* rhombohedral RbVF3 in R-3m: r2SCAN+U crystal density 4.16 g/cm^3, E_hull (compound itself excluded from the hull) 33 meV atom⁻¹
* AuCdPb in F-43m: PBEsol with the coupling to phonons γ 3.41 mJ/(mol K²)
* monoclinic CuNi2Cl7 in P2/c: DFT (r2SCAN) formation energy per atom -0.8 eV/atom
* orthorhombic ordered AlP0.25As0.75 in Pmm2, +2% (001) biaxial strain: DFT (PBEsol) calculated minimum vertical band gap 1.125 eV